Calculated properties

When Ge2PbSn3Te6 (space group P3m1) is calculated with r2SCAN+rVV10, the net magnetic moment is 0.00 μB/formula unit.
We ran GGA-PBE on Li2O4Sb (space group Imma) and found that its magnetic moment is 1.00 μB per formula unit.
We ran r2SCAN+rVV10 on Bi2Se5Te (space group P1) and found that its net magnetic moment is 0.00 μB per formula unit.
When Mn3MoTe8 (space group R-3m) is calculated with rev-vdW-DF2 (remark: another spin order may be lower), the magnetic moment is 8.72 μB/formula unit.
When AsSnYb (space group P4/nmm) is calculated with r²SCAN (remark: the magnetic order is undecided), the magnetic moment is 0.00 μB per formula unit.
When Ge7O20Si3 (space group Cmmm) is calculated with r²SCAN, the magnetic moment per formula unit is 0.00 μB.
When Ag2BrCl (space group R-3m) is calculated with vdW-DF-cx, the total spin moment is 0.00 μB/formula unit.
We ran r2SCAN+rVV10 on La2CI2 (space group P-3m1) and found that its magnetic moment is 0.00 μB/formula unit.